Compound	Symmetry	Functional	Remark	Result
Ba₄Zn₆TlCdSn₈	I4̄2m	r2SCAN	-	conventional cell volume (Z = 2) 1076 Å³; volume per atom 26.90 Å³
Ti4Au	Fmmm	r2SCAN	-	cell volume V (20 atoms) 344.0 Å³
jacobsite (manganese ferrite)	-	CHGNet 0.3.0 (machine-learned potential)	-	volume of the unit cell 654.9 Å³; number of formula units Z 8
YHfPt₄Ge₂	P6̄m2	PET-OMat-S (machine-learned potential)	-	unit cell volume 145.8 Å³; number of atoms in the cell 8
Y₂Pd₅Si₂	P4/mmm	r2SCAN	-	unit cell volume (Z = 1) 153.5 Å³; volume per atom 17.05 Å³
HfTiSe₃	P3̄1c	r2SCAN+rVV10	-	cell volume (20 atoms) 430.2 Å³
Nb₆CP₅	P2/m	CHGNet 0.3.0 (machine-learned potential)	-	conventional cell volume 188.8 Å³; number of atoms in the cell 12
hexagonal CoNiP	-	PET-OMat-S (machine-learned potential)	-	volume of the unit cell (Z = 3) 97.14 Å³
Na₂SnSe₃	P2₁/c	r2SCAN+rVV10	-	unit-cell volume (Z = 4) 655.9 Å³; volume per atom 27.33 Å³
Cs₂HgBr	Cmcm	HSE06	-	unit-cell volume (Z = 4) 848.7 Å³; volume per atom 53.04 Å³
Mg4In8Sb3As	Cm	PBEsol	-	unit cell volume (32 atoms) 799.0 Å³
TbAgIn	P6₃/mmc	r2SCAN	-	unit cell volume (Z = 2) 140.6 Å³
rhombohedral graphite (C)	R-3m	rev-vdW-DF2	-	unit cell volume (hexagonal axes, 6 atoms) 52.52 Å³
Ga₆As₃PN₂	P1	PBEsol	-	unit-cell volume (Z = 1) 212.3 Å³
tetradymite-type Hf₂PTe₂	R3̄m	r2SCAN+rVV10	-	cell volume (hexagonal axes) 370.7 Å³; number of formula units Z 3
In₂B₃As₂Sb₃	Imm2	SCAN+rVV10	-	cell volume V 434.5 Å³; number of atoms in the cell 20
SbInO3	Pnma	r2SCAN	-	unit-cell volume 269.5 Å³; number of atoms in the cell 20; volume per atom 13.48 Å³
La₃Al₂	Immm	r2SCAN	-	unit cell volume 292.6 Å³; number of atoms in the cell 10
HfZr₃C₄	Pm3̄m	r2SCAN	-	unit cell volume 103.4 Å³; number of formula units Z 1
Ti₃VB₄	Cm	r2SCAN	-	volume of the conventional unit cell 162.7 Å³; number of atoms in the cell 16
Al₄La	I4/mmm	r2SCAN	-	cell volume V (10 atoms) 211.7 Å³
CoAu₂Ni₃Si₆	P4mm	PBEsol	-	unit cell volume (12 atoms) 155.0 Å³
CdHgZn₆Te₈	Cm	PBEsol	-	unit cell volume 943.7 Å³; number of formula units Z 2; volume per atom 29.49 Å³
InGaP₂	P3m1	GFN1-xTB (tight binding)	-	unit cell volume 290.0 Å³; number of formula units Z 3; volume per atom 24.16 Å³
Cs₂NiSbAs	Ama2	r2SCAN	-	cell volume 705.0 Å³; number of atoms in the cell 20; volume per atom 35.25 Å³
BeNaAgSiSe₄	C2	PBEsol	-	unit cell volume (48 atoms) 1079 Å³
Ba3Mg3In2Ga	P-62m	r2SCAN+SOC	-	conventional cell volume 294.5 Å³; number of formula units Z 1
TiMnAl₂	P4/mmm	r2SCAN	doubtful	volume of the unit cell 59.78 Å³; number of atoms in the cell 4
BaSrHfTiO₆	Pmmm	PBE	-	cell volume (10 atoms) 135.9 Å³
ScTaRuFe	F-43m	PET-OMat-S (machine-learned potential)	-	volume of the unit cell (16 atoms) 245.5 Å³
AgS₄	C2	PBE	-	volume of the unit cell 589.0 Å³; number of formula units Z 4; volume per atom 29.45 Å³
SnSiO₄	P2	PET-OMAD-S+D3(BJ) (machine-learned potential)	-	unit cell volume 239.0 Å³; number of formula units Z 3; volume per atom 13.28 Å³